Q: What does MS-PBEl give for BaAs₂B₂O₇ (R32, No. 155)?
A: The mean atomic volume is 13 Å³ per atom.

Q: What does r2SCAN give for GaMgF₅ (C222₁, No. 20) (remark: signs depend on the cell's orientation)?
A: The d14 coefficient is -3.4 pC/N, the d25 coefficient is 7.5 pC/N and the d36 coefficient is 3.0 pC/N.

Q: What does r2SCAN give for Na2Li2TiS2O2 (C2/m) (at 16 GPa)?
A: The maximum distance from O to its first-shell neighbors is 2.032 Å and the (V − V_0)/V_0 is -16.63 %.

Q: What does r2SCAN+rVV10 give for SrLaAuTe3 (Pnma)?
A: The mean atomic volume is 32 Å³ per atom.

Task: estimate the PBEsol result for a freestanding sheet of MgSnSSe (remark: doubtful).
Answer: VBM depth below vacuum 5.7 eV

Task: estimate the r2SCAN+rVV10 result for an electron trapped by its own lattice distortion in GaMg₂AgTe₄ (I4̄2m, No. 121) (remark: no self-trapped carrier was found).
Answer: E_ST 0.00 eV

Q: What does r2SCAN give for Ga₅In₂N₆Sb (R3m, No. 160)?
A: The lowest zone-centre optic mode frequency (negative when imaginary) is 24.16 cm-1.

Q: What does r2SCAN+rVV10 give for Sn₂MgK₂S₆ (C2/m, No. 12) (at 600 K)?
A: The lattice thermal conductivity κ_L is 1.2 W m-1 K-1, the phonon thermal conductivity of the isotopically pure crystal is 1.2 W m-1 K-1, the lattice thermal conductivity at a grain size of 100 nm is 1.0 W m-1 K-1, the lattice thermal diffusivity (D_lat) is 0.72 mm²/s, the isochoric heat capacity Cv is 1.65 MJ/(m³ K) and the heat-capacity-weighted phonon–phonon linewidth in per cent of frequency is 5.8.

Task: estimate the r2SCAN result for Ga₇S₁₀ (R32, No. 155).
Answer: calculated bandgap 2.7 eV

Q: What does r2SCAN+rVV10 shifted to the HSE06 gap give for C₂₆H₂₂Br₂N₂O₄ (P1̄, No. 2)?
A: The static refractive index n(0) is 1.80, the electronic contribution to the dielectric constant is 3.25, the n(589 nm) is 1.85, the birefringence Δn at long wavelengths is 0.467, the 589 nm birefringence is 0.527 and the Abbe number is 22.

Task: estimate the vdW-DF-cx result for Ga₃CuHf₂ (Cm, No. 8).
Answer: theoretical density 10.76 g cm⁻³, decomposition energy (negative if stable) 6 meV per atom and Fermi-level density of states 0.36 per eV per atom

Task: estimate the r2SCAN+rVV10 result for AgLi₃At₄ (I4̄2m, No. 121).
Answer: minimum lithium–astatine bond distance d_min 2.83 Å and minimum silver–astatine bond distance d_min 2.92 Å

Task: estimate the BEEF-vdW result for the (100) surface of Zr2MoN3 (C2/m) (11.4 Å film) (remark: doubtful: it includes the strain energy of another functional's geometry).
Answer: γ_surf 2.2 J/m^2

Q: What does r2SCAN give for WAlB (Cmcm)?
A: The shear modulus G is 161 GPa, the E-modulus is 395 GPa, the Poisson's ratio is 0.23, the theoretical density is 10.6 g cm⁻³, the B is 244 GPa and the A_U is 0.39.

Task: estimate the SevenNet-l3i5 (machine-learned potential) result for PdTl₂F₃Br (Amm2, No. 38).
Answer: mean atomic volume 24 Å³ per atom

Task: estimate the r2SCAN+rVV10 result for InBiS₃ (Ama2, No. 40) (remark: has imaginary modes).
Answer: phonon ω_min (imaginary modes negative) -13 cm-1, maximum phonon wavenumber 303 cm-1 and highest Γ-point LO phonon wavenumber 299 cm-1